NiSb(101̄1) deposited on SiC₂N₄(110) was studied in r2SCAN+rVV10 (remark: this method failed a lab check: work of separation), where its work of interfacial separation equals 0.54 J/m².

TbVO4 (I41/amd) was studied in GGA-PBE, where its length of lattice vector a equals 7.228 Å and its unit-cell edge length c equals 6.327 Å. Measurements on it find a = 7.177, c = 6.329 Å.

Within r²SCAN, ordered BaHf₀.₅Zr₀.₅F₆ (C222, no. 21) (under biaxial strain of +1.5% in the (100) plane) (remark: doubtful) is found to have a hole effective mass (harmonic mean over directions) of 1.873 m0.

Sr₂Pb₃O₈ (C2/m, no. 12) (in the unit cell of Sr₂Sn₃O₈) was studied in GW (G0W0@PBEsol), where its computed direct band gap equals 3.080 eV.

Within r²SCAN, Li₄RhPdTl₂ (P4̄m2, no. 115) is found to have a reflectance at 450 nm of 54 %, a reflectance at 550 nm of 62 %, a reflectance at 633 nm of 67 % and a reflectance at 650 nm of 69 %.

C₁₀H₁₁ClN₃O₄P (P1̄, no. 2) was studied in r2SCAN+rVV10, where its average volume per atom equals 11 Å³/atom.

Zr₃Pt (Pm3̄n, no. 223) was studied in r²SCAN (remark: doubtful), where its intrinsic resistivity at 300 K equals 94 μΩ-cm.

Within r²SCAN, Rh₂O₃ (R3̄c, no. 167) is found to have a bulk modulus B of 251 GPa.

ordered Mg₀.₅Cd₀.₅Te₀.₅Se₀.₅ (R3m, no. 160) was studied in r²SCAN, where its fixed-lattice el-ph contribution to dE_g/dT at 300 K equals -0.55 meV/K, its electron-phonon zero-point renormalization of the band gap (fixed lattice) equals -70 meV and its electron-phonon renormalization of the band gap at 300 K (fixed lattice) equals -204 meV.

Zr₃O₅Se (R3̄m, no. 166) was studied in r2SCAN+rVV10, where its density ρ equals 6.04 g cm⁻³, its decomposition energy (negative if stable) equals 49 meV atom⁻¹ and its cohesive energy equals 7.26 eV/atom.

Within r2SCAN+rVV10, C₉H₈N₂O (P1̄, no. 2) is found to have a formation enthalpy of -0.1 eV/atom.

Within r²SCAN, TaCo₄Au (F4̄3m, no. 216) is found to have a Ta spin moment magnitude (with SOC) of 0.47 μB, a Co spin moment magnitude (with SOC) of 1.78 μB and a spin contribution to the total magnetic moment with SOC of 6.05 μB per formula unit.

Within r²SCAN, MnGa₂Se₂S₂ (P1, no. 1) is found to have a hull distance of 5 meV atom⁻¹, a cohesive energy of 3.69 eV/atom and a density ρ of 4.20 g cm⁻³.

V₈Ir (I4/mmm, no. 139) was studied in r²SCAN, where its lowest optical-branch frequency at the BZ center (negative for an imaginary mode) equals 130.6 1/cm.

Within HSE06+D3(BJ), MgThI₄Br₂ (C2/m, no. 12) is found to have a bulk modulus B of 14 GPa.

Within r2SCAN+U+rVV10, ordered Rb₀.₅Na₀.₅CoCl₄ (P1, no. 1) is found to have an average volume per atom of 26 Å³/atom.